Calculations on type-I clathrate Ba₄Ag₃Si₂₀ with r2SCAN meta-GGA yield a conventional cell volume (Z = 2) of 1160 Å³.
Calculations on RbAg₃Au₂ (No. 63) with r2SCAN meta-GGA yield a conventional cell volume (24 atoms) of 577.0 Å³ and a volume per atom of 24.04 Å³.